Simulation summary

When Yb3Cu2O4Br2 [I4/mmm] is calculated with r2SCAN+rVV10, the states at the Fermi level per eV per atom of its element (Yb 5d) is 0.034, the states at the Fermi level per eV per atom of its element (Yb 4f) is 4.13, the states at the Fermi level per eV per atom of its element (Cu 3d) is 0.29, the states at the Fermi level per eV per atom of its element (O 2p) is 0.13 and the states at the Fermi level per eV per atom of its element (Br 4p) is 0.015.
We ran r2SCAN shifted to the HSE06 gap on Na2ZrGeO5 [P21/c] and found that its refractive index at long wavelengths is 1.77, its electronic permittivity is 3.15, its refractive index at 589 nm is 1.80, its birefringence at long wavelengths is 0.033, its birefringence at 589 nm is 0.037 and its Abbe number is 38.
When Er5Co2Te2 [Cmcm] is calculated with r2SCAN meta-GGA, the net moment without 4f moments is 0.07 μB per formula unit, the magnetisation without 4f moments is 0.004 T and the spin polarisation at Fermi level percent without 4f moments is 6.
We ran r2SCAN meta-GGA on interstitial S in B20 CoSi [P213] and found that its volume that one added S atom takes up is 23.5 Å³ and its change of the cell's net moment with one S atom added is 0.00 μB.
When ThGeO4 [I41/a] is calculated with DD-RSH-CAM with spin-orbit coupling, the calculated band gap is 7.46 eV.
We ran HSE06 hybrid DFT on gallium vanadate (GaVO4) [I-4] (pressurized to 6 GPa) (remark: without LO-TO splitting) and found that its top optical phonon is 945 cm-1.
When Rb2(NH3)2C2 [C2/m] is calculated with r2SCAN meta-GGA, the energy above hull is 188 meV/atom, the cohesive energy is 3.55 eV/atom and the density is 2.53 g/cm³.
We ran PET-OMAD-S (machine-learned potential) on delafossite silver aluminate [R-3m] (pressurized to 6 GPa) and found that its shear modulus (Hill average) is 62.82 GPa, its Young's modulus (Hill average) is 170.1 GPa, its elastic constant C11 is 337.0 GPa, its elastic constant C12 is 100.4 GPa, its elastic constant C13 is 88.01 GPa and its elastic constant C33 is 550.6 GPa.
We ran r2SCAN+rVV10 on La2CoGaSb [P4/mmm] and found that its reflectance (450 nm) is 46 %, its reflectance (550 nm) is 49 %, its reflectance (633 nm) is 50 % and its reflectance (650 nm) is 50 %.
When Ni3Pt3Sn2 [Pmmm] is calculated with r2SCAN meta-GGA, the plasma frequency is 1.53 eV, the rms Fermi velocity is 2.03 ×10⁵ m/s, the resistivity times mean free path is 50.1 ×10⁻¹⁶ Ω m², the lowest plasma frequency is 1.45 eV, the highest plasma frequency is 1.63 eV and the resistivity times mean free path along best axis is 43.6 ×10⁻¹⁶ Ω m².
When Mg2Cd2Hg2TeS5 [C2] (+3% uniaxial strain along [010]) is calculated with DFT (PBEsol), the lowest optical phonon at the zone centre (negative if imaginary) is 20.88 cm⁻¹.
We ran r2SCAN meta-GGA on a dilute N solute in V3SiC2 [P63/mmc] and found that its heat of solution of N on C's site is -1.26 eV, its heat of solution of N on C's site at saturation is 0.77 eV and its change of volume by one atom of N on C's site is 2.4 Å³.